According to r²SCAN with spin–orbit coupling, Ra4ScWReO12 [R3m] has a valence spin splitting of 0.00 meV, a conduction spin splitting of 14 meV and a conduction spin splitting coefficient α of 0.10 eV Å.

At the r²SCAN with spin–orbit coupling level, Ca2PI [R-3m] shows a valence spin splitting of 0.00 meV, a valence spin splitting coefficient α of 0.00 eV Å, a conduction spin splitting of 0.00 meV and a conduction spin splitting coefficient α of 0.00 eV Å.

At the r²SCAN with spin–orbit coupling level, full-Heusler Fe2NbAl shows a valence spin splitting of 0.00 meV, a valence spin splitting coefficient α of 0.00 eV Å, a conduction spin splitting of 0.00 meV and a conduction spin splitting coefficient α of 0.00 eV Å.

At the r²SCAN with spin–orbit coupling level, Sr6PN2F3 [C2/m] shows a valence spin splitting of 0.00 meV, a valence spin splitting coefficient α of 0.00 eV Å, a conduction spin splitting of 0.00 meV and a conduction spin splitting coefficient α of 0.00 eV Å.

According to r²SCAN with spin–orbit coupling, RbAgTe [Pmma] has a valence spin splitting of 0.00 meV, a valence spin splitting coefficient α of 0.00 eV Å, a conduction spin splitting of 0.00 meV and a conduction spin splitting coefficient α of 0.00 eV Å.

At the r²SCAN with spin–orbit coupling level, Zr2N2Se [P63/mmc] shows a valence spin splitting of 0.00 meV, a valence spin splitting coefficient α of 0.00 eV Å, a conduction spin splitting of 0.00 meV and a conduction spin splitting coefficient α of 0.00 eV Å.

At the r²SCAN with spin–orbit coupling level, FrSr2Nb3O10 [P4/mmm] shows a valence spin splitting of 0.00 meV, a valence spin splitting coefficient α of 0.00 eV Å, a conduction spin splitting of 0.00 meV and a conduction spin splitting coefficient α of 0.00 eV Å.

At the r²SCAN with spin–orbit coupling level, K2ZnP4O12 [Cc] shows a valence spin splitting of 1 meV and a conduction spin splitting of 0.00 meV.

According to r²SCAN with spin–orbit coupling, cubic CsPbF3 [Pm-3m] has a valence spin splitting of 0.00 meV, a valence spin splitting coefficient α of 0.00 eV Å, a conduction split off energy of 1.45 eV, a conduction spin splitting of 0.00 meV and a conduction spin splitting coefficient α of 0.00 eV Å.

At the r²SCAN with spin–orbit coupling level, Ta4Co5As5 [I-4] shows a valence spin splitting of 0.00 meV, a conduction spin splitting of 29 meV and a conduction spin splitting coefficient α of 0.19 eV Å.

According to r²SCAN with spin–orbit coupling, AgCuIn10S16 [P-4m2] has a valence spin splitting of 0.00 meV, a valence spin splitting coefficient α of 0.11 eV Å and a conduction spin splitting of 0.00 meV.

According to r²SCAN with spin–orbit coupling, K3AuO2 [P42/mnm] has a valence spin splitting of 0.00 meV, a valence spin splitting coefficient α of 0.00 eV Å, a conduction spin splitting of 0.00 meV and a conduction spin splitting coefficient α of 0.00 eV Å.

According to r²SCAN with spin–orbit coupling, C14H10BrNO2 [P-1] has a valence spin splitting of 0.00 meV, a valence spin splitting coefficient α of 0.00 eV Å, a conduction spin splitting of 0.00 meV and a conduction spin splitting coefficient α of 0.00 eV Å.

According to r²SCAN with spin–orbit coupling, V(SO4)F3 [Pbcn] has a valence spin splitting of 0.00 meV, a valence spin splitting coefficient α of 0.00 eV Å, a conduction spin splitting of 0.00 meV and a conduction spin splitting coefficient α of 0.00 eV Å.

According to r²SCAN with spin–orbit coupling, C8H18N2O4 [C2/m] has a valence spin splitting of 0.00 meV, a valence spin splitting coefficient α of 0.00 eV Å, a conduction spin splitting of 0.00 meV and a conduction spin splitting coefficient α of 0.00 eV Å.

According to r²SCAN with spin–orbit coupling, Ge3As2Se6 [R-3m] has a valence spin splitting of 0.00 meV, a valence spin splitting coefficient α of 0.00 eV Å, a conduction spin splitting of 0.00 meV and a conduction spin splitting coefficient α of 0.00 eV Å.